According to r2SCAN+U shifted to the HSE06 gap, FeV2(PO4)3 (P-1, triclinic) has a refractive index in the long-wavelength limit of 2.02, an electronic contribution to the dielectric constant of 4.09, a refractive index at 589 nm of 1.33, a zero-frequency electronic birefringence Δn(0) of 0.236, a 589 nm birefringence of 0.890 and a lowest photon energy with direct absorption coefficient α_dir ≥ 1 μm⁻¹ of 1.43 eV.
According to r2SCAN, SrNbSi2O7 (C2, monoclinic) has a T_C of 8.7 K, a molecular-field ordering temperature of 12 K, a Θ_CW of 12 K, a magnon bandwidth of 12 meV, a spin wave stiffness D of 28 meV Å² and an exchange stiffness coefficient of 0.08 pJ/m.